First-principles data

According to HSE06, Sr2UMnO6 [Fm-3m] has a net magnetic moment of 3.0 μB per formula unit.
According to r2SCAN+rVV10, HfGeSe [#129] has a magnetic moment of 0.00 μB/formula unit.
According to PBE+D3, BaCuO2 [Cmcm] has a total magnetic moment of 0.00 μB/formula unit.
According to HSE06, FePt2Ni [I-4m2] (remark: another spin order may be lower) has a net moment per formula unit of 5.16 μB.
According to r2SCAN+rVV10, SnBr2 [P42/mnm] has a total spin moment of 0.00 μB/formula unit.
According to GGA-PBEsol, Zr9CoPd9Pb8Bi [Imm2] has a total spin moment of 0.00 μB/formula unit.
At the HSEsol level, MgMnRu2 [#166] (remark: another spin order may be lower) shows a total magnetic moment of 1.32 μB/formula unit.
At the r²SCAN level, In3O4 [#14] shows a net moment of 0.00 μB/formula unit.
According to r2SCAN+rVV10, PbZrSn5F16 [Cc] has a net magnetisation of 0.00 μB per formula unit.
According to r²SCAN, Cs2MgBrCl3 [#62] has a M_tot per f.u. of 0.00 μ_B.
At the r2SCAN+rVV10 level, Bi2SiTe5 [#1] shows a total magnetic moment of 0.00 μB per formula unit.
According to r²SCAN, KIr2Ge2 [I4/mmm] has a total spin moment of 0.00 μB/formula unit.
At the r2SCAN+D4 level, ZrTiS4 [P2/m] shows a net moment per formula unit of 0.00 μB.
At the r²SCAN level, stannite Cu2MnSnS4 [#121] (remark: other calculations of this phase find no net moment) shows a total spin moment of 4.97 μB/formula unit.
According to r²SCAN, GeO2 [#62] has a total magnetic moment per formula unit of 0.00 μB.
At the r2SCAN+rVV10 level, Rb2TeSe2 [#36] shows a total spin moment per formula unit of 0.00 μB.